First-principles data

CuInGe2P4 (I-4) was studied in DFT (r2SCAN), where its magnetic moment equals 0.00 μB/formula unit.
Within DFT (PBEsol), manganese monoboride (I4_1/amd, No. 141) is found to have a magnetic moment of 1.46 μB/formula unit.
Mn3O5Y (R3m, No. 160) was studied in DFT (r2SCAN), where its magnetic moment equals 0.00 μB/formula unit.
Within DFT (r2SCAN), Ni8P (I4/mmm, No. 139) is found to have a magnetic moment of 4.05 μB/formula unit.
selenious anhydride (Cc, No. 9) was studied in DFT (PBEsol), where its magnetic moment equals 0.00 μB/formula unit.
Ba2H5Na (Cccm, No. 66) was studied in DFT (r2SCAN), where its magnetic moment equals 0.00 μB/formula unit.
Within MS0, BaCl6Rh (R-3m, No. 166) (remark: another spin order may be lower) is found to have a magnetic moment of 1.00 μB/formula unit.
BiCrO6Rh2 (R3, No. 146) was studied in PBE+U (remark: another spin order may be lower), where its magnetic moment equals 3.0 μB/formula unit.
Within DFT (r2SCAN), N27O9Zr32 (P31m, No. 157) is found to have a magnetic moment of 0.00 μB/formula unit.
Co2NiRhRu2 (Pmm2, No. 25) was studied in DFT (PBEsol) (remark: another spin order may be lower), where its magnetic moment equals 3.61 μB/formula unit.
InLi3Te3 (Cmc2_1, No. 36) was studied in r2SCAN+rVV10, where its magnetic moment equals 0.00 μB/formula unit.
Within DFT (r2SCAN), ScGaTe2Se (Pnma) is found to have a magnetic moment of 0.00 μB/formula unit.
Within DFT (r2SCAN), La2MoO6 (I4_1/acd, No. 142) is found to have a magnetic moment of 0.00 μB/formula unit.
Within DFT (PBEsol), Cd4O4Tl (I4/m, No. 87) is found to have a magnetic moment of 0.00 μB/formula unit.
Cu2GeO3 (Cm) was studied in hybrid DFT (HSE06), where its magnetic moment equals 0.00 μB/formula unit.
GaMn2Si (Cmmm, No. 65) was studied in DFT (r2SCAN) (remark: another spin order may be lower), where its magnetic moment equals 4.99 μB/formula unit.
Within DFT (r2SCAN), MnNi2Sc (P4/mmm, No. 123) is found to have a magnetic moment of 4.37 μB/formula unit.
C7H6N4NiS2 (P2_1/c, No. 14) was studied in r2SCAN+rVV10, where its magnetic moment equals 0.00 μB/formula unit.
MnFe6Ga6 (Immm) was studied in DFT (r2SCAN), where its magnetic moment equals 17.01 μB/formula unit.
Within r2SCAN+rVV10, O6TiZr2 (P2/c, No. 13) is found to have a magnetic moment of 0.00 μB/formula unit.
FeNi2 (P-3m1) was studied in DFT (PBEsol), where its magnetic moment equals 3.72 μB/formula unit.
Within hybrid DFT (HSE06), BiIn12O28Sb3 (C2/m, No. 12) is found to have a magnetic moment of 0.00 μB/formula unit.
O6RuY2 (P-1, No. 2) was studied in DFT (r2SCAN), where its magnetic moment equals 0.00 μB/formula unit.
Within DFT (r2SCAN), Te6V2Zr (C2/m, No. 12) is found to have a magnetic moment of 3.11 μB/formula unit.